r2SCAN+D4 run on Si2OBr6 (R-3) finished: ν_NQR(⁷⁹Br) = 179.7 MHz
r2SCAN+D4 run on N2BrCl (Pmma) finished: ν_NQR(⁷⁹Br) = 474.27 MHz
r2SCAN+D4 run on GaTeBr3Cl4 (P3) finished: ν_NQR(⁷⁹Br) = 242.6 MHz